Computed values

Calculations on the (10-1) surface of In3BiTe (P21/m) (ending in In over In and Bi) with r2SCAN+rVV10 yield a direction-averaged surface stress (tensile positive) of 0.2 N/m.
With DFT (r2SCAN), we obtain for a (10-10) slab of ErAl2Ge2 (P-3m1, trigonal) (terminated by a half layer of Er over AlGe) a direction-averaged surface stress (tensile positive) of 0.9 N/m.